Crystal & Space group & Method & Result \\
\hline
Ti3FePd2Al3 & P-62m & r2SCAN with spin–orbit coupling & magneto-crystalline anisotropy energy E_MCA -0.12 meV per magnetic atom; magnetic polarization J (spin only) 0.14 T \\
FeCoPt₂ & #25 & r2SCAN with spin–orbit coupling & magneto-crystalline anisotropy energy E_MCA 0.15 meV per magnetic atom; magnetic hardness parameter 0.81; upper limit of the energy product 336 kJ/m³; magnetic polarization J (spin only) 1.30 T \\
MnFe5 & Cmmm & r2SCAN with spin–orbit coupling & magneto-crystalline anisotropy energy E_MCA 0.015 meV per magnetic atom; μ₀H_a 0.18 T; magnetic hardness parameter 0.19; upper limit of the energy product 365 kJ/m³; magnetic polarization J (spin only) 2.68 T \\
MnPt₉Sn₂ & #123 & r2SCAN with spin–orbit coupling & magneto-crystalline anisotropy energy E_MCA 1.4 meV per magnetic atom; μ₀H_a 9.5 T; magnetic hardness parameter 3.91; upper limit of the energy product 19 kJ/m³; magnetic polarization J (spin only) 0.31 T \\